{"formula": "film of InSi3 on a-Al2O3", "xc": "r2SCAN with HSE06 band edges", "remark": "a learned potential made the glass; doubtful", "hole barrier [eV]": 4.243}
{"formula": "Zr3Nb", "sg": "Cmcm", "xc": "DFT (r2SCAN)", "states at the Fermi level [per eV per atom]": 1.09}
{"formula": "KMnVTe3", "sg": "P21/m", "xc": "hybrid DFT (HSE06)", "calculated least direct gap [eV]": 0.29, "calculated band gap with spin-orbit coupling [eV]": 0.28}
{"formula": "YCoC", "sg": "P42/mmc", "xc": "DFT (r2SCAN)", "bulk modulus [GPa]": 136}
{"formula": "Li2CuAs", "sg": "P63/mmc", "case": "holes", "xc": "HSE06 + SOC", "Seebeck coefficient at 300 K (doping 1e+18 per cm³) [μV/K]": 29, "Seebeck coefficient at 300 K (doping 1e+19 per cm³) [μV/K]": 30, "Seebeck coefficient at 300 K (doping 1e+20 per cm³) [μV/K]": 34, "Seebeck coefficient at 300 K (doping 1e+21 per cm³) [μV/K]": 23}
{"formula": "Ba2RhAu", "sg": "R3m", "xc": "DFT (PBEsol)", "remark": "doubtful", "mean Fermi velocity [10⁵ m/s]": 2.011}
{"formula": "KAgCeBr6", "sg": "P-31c", "xc": "r2SCAN+rVV10", "energy above hull [meV/atom]": 32, "cohesive energy [eV/atom]": 3.43, "density [g/cm³]": 4.08}
{"formula": "Ti2RuPt", "sg": "Cmcm", "xc": "DFT (r2SCAN)", "quadrupole coupling size (Ru) [MHz]": 14.8, "highest NQR line (Ru) [MHz]": 4.33}
{"formula": "Cs3K2AuSb2", "sg": "R-3m", "case": "under biaxial strain of +2.4% in the (0001) plane", "xc": "DFT (PBEsol)", "lowest optical phonon at the zone centre (negative if imaginary) [cm⁻¹]": 30.32, "mean electronic relative permittivity": 7.401, "long-wavelength refractive index (mean over directions)": 2.720}
{"formula": "Sc3MoO6", "sg": "R-3", "case": "temperature: 600 K", "xc": "r2SCAN+U", "lattice thermal conductivity within one 100 nm grain (a) [W/(m K)]": 4.6, "lattice thermal conductivity within one 100 nm grain (b) [W/(m K)]": 4.6, "lattice thermal conductivity within one 100 nm grain (c) [W/(m K)]": 4.5}
{"formula": "Sr6P3N", "sg": "R-3", "case": "holes", "xc": "r2SCAN + SOC", "remark": "The undoped crystal's own electrons and holes change the coefficient by 10 μV/K or more up to 10¹⁸ per cm³ at 900 K, and the second set's often at heavier doping and lower temperature too. Those values hang on the gap, and on giving electrons and holes the same relaxation time. r2SCAN usually makes a gap too narrow; The holes are so heavy that they may hop rather than move in bands, which the calculation assumes", "Seebeck coefficient at 900 K (doping 1e+19 per cm³) [μV/K]": 559, "Seebeck coefficient at 900 K (doping 1e+20 per cm³) [μV/K]": 372, "Seebeck coefficient at 900 K (doping 1e+21 per cm³) [μV/K]": 176}
{"formula": "RhSF", "sg": "P3m1", "xc": "hybrid DFT (HSE06)", "calculated band gap [eV]": 2.05}